First-principles data

As1 Si1 in R3m, no. 160
functional: r2SCAN+D3(BJ)
incompressibility: 39 GPa

Au1 Ba1 La1 Se3 in Cmcm, no. 63
functional: r2SCAN+rVV10
incompressibility: 48 GPa

S1 Se1 Zn2 in P-4m2, no. 115
functional: r2SCAN+rVV10
incompressibility: 74 GPa

Al3 As2 Se1 in P-3m1, no. 164
functional: SevenNet-l3i5 (machine-learned potential)
incompressibility: 80 GPa

Bi1 Rh4 Sc3 Te3 Ti1 in P-43m, no. 215
functional: r2SCAN+rVV10
incompressibility: 128 GPa

Cu2 Pd7 in C2/m, no. 12
functional: r2SCAN
incompressibility: 179 GPa

Al9 Ta2 W1 in Fmmm, no. 69
functional: MACE-MPA-0 (machine-learned potential)
incompressibility: 161 GPa

As1 Rh1 in Pnma, no. 62
functional: r2SCAN
incompressibility: 172 GPa

Pd6 Sc1 Sn1 in P4/mmm, no. 123
functional: r2SCAN
incompressibility: 164 GPa

Nb4SnB2S in P-6m2
functional: r2SCAN
incompressibility: 172 GPa

B1 Bi1 Cu2 Se4 in Ama2, no. 40
functional: PET-OMat-S (machine-learned potential)
incompressibility: 52 GPa

Ca1 Pd1 Pt2 in R-3m, no. 166
functional: r2SCAN
incompressibility: 150 GPa

Fe1 O12 P3 Sr2 in C2/c, no. 15
functional: r2SCAN+U
incompressibility: 65 GPa

Cr3 Mn3 Nb2 O16 in P1, no. 1
functional: r2SCAN+U
incompressibility: 132 GPa

F5 H5 Li2 Mg3 Rb2 in Immm, no. 71
functional: r2SCAN+rVV10
incompressibility: 52 GPa

Bi4 Ti1 in P4/mcc, no. 124
functional: r2SCAN+rVV10
incompressibility: 36 GPa

CaHf4Se8 in R-3m
functional: r2SCAN
incompressibility: 41 GPa

Ca3Al2Si3O12 garnet
functional: r2SCAN
incompressibility: 171 GPa
expt.: bulk modulus = 169 GPa (garnet, adiabatic)

F3 Li1 Ni1 in R-3c, no. 167
functional: r2SCAN
incompressibility: 99 GPa

Mg1 N4 Sc2 Zr1 in I-42m, no. 121
functional: PBE0
incompressibility: 142 GPa

N3 Y1 Zr2 in P-3m1, no. 164
functional: r2SCAN
incompressibility: 230 GPa

ScHfAl in Cmmm
functional: r2SCAN
incompressibility: 90 GPa

Li1 N1 Pd2 Zr3 in Pmma, no. 51
functional: r2SCAN
incompressibility: 111 GPa

Ag2 Bi2 Pb2 S3 Se3 in Pm, no. 6
functional: MACE-MPA-0 (machine-learned potential)
incompressibility: 27 GPa